r²SCAN+rVV10 gives Cs₅CoO₂Te [P4/mmm] a valence-band separation Ev1 − Ev2 within the VBM spin channel of 0.04 eV.

r²SCAN+rVV10 gives Cs₂RbAlSb₂ [Ibam] a bulk modulus B0 of 14 GPa.

r2SCAN gives anglesite (PbSO₄) a magnetization M of 0.00 μB per atom.

r2SCAN gives Ba₂CdZnAs₂F₂ [P4̄m2] a principal EFG component Vzz at the Ba site of 2.67 ×10²¹ V/m², an asymmetry parameter of the electric field gradient at Ba of 0.02, a magnitude of e²qQ/h at the Ba site of 15.3 MHz, a highest Ba NQR frequency of 7.63 MHz, a principal EFG component Vzz at the Cd site of -1.26 ×10²¹ V/m² and an asymmetry parameter of the electric field gradient at Cd of 0.00.

r²SCAN+rVV10 predicts that C6H4Ag2N4 [P21/c] has an effective hole mass for density of states calculations of 3.4 m_e, a hole effective density of states (Nv) at 300 K of 1.5e+20 cm⁻³ and an energy separation between the two highest valence bands of 0.10 eV.

r²SCAN + spin-orbit coupling gives electrons in KLaGeS4 [P21] a Seebeck coefficient at 600 K and a carrier concentration of 1e+18 cm⁻³ of -662 μV/K, a Seebeck coefficient at 600 K and a carrier concentration of 1e+19 cm⁻³ of -464 μV/K, a Seebeck coefficient at 600 K and a carrier concentration of 1e+20 cm⁻³ of -269 μV/K and a Seebeck coefficient at 600 K and a carrier concentration of 1e+21 cm⁻³ of -88 μV/K.

r2SCAN predicts that U2MnCo3Si4 [P-4m2] has a V/N of 14.8 Å³/atom.

r2SCAN gives PrCuIn [P6̄2m] (remark: without LO-TO splitting) a highest Γ-point phonon frequency of 166 cm^-1.